Computed values

According to r²SCAN, the (001) surface plane of TiHf$_2$Si$_4$SbSe (space group Amm2) (remark: on the second side of (001), next to Hf and Se) has an energy barrier for dissociating gaseous H$_2$ on the surface (r²SCAN) of 1.99 eV, a r2SCAN transition-state energy for H$_2$ dissociation of 1.99 eV and a r2SCAN dissociative adsorption energy of H$_2$ (adjacent fragments) of 1.69 eV. At the r²SCAN level, the (110) surface plane of Al$_3$ZnCu$_2$PdRh (space group P4mm) (remark: on (110), nearest to Rh) shows an energy barrier for dissociating gaseous H$_2$ on the surface (r²SCAN) of 0.09 eV.